Calculated properties

Within revPBE, monazite-type cerous phosphate is found to have a magnetic moment of 0.17 μB per atom.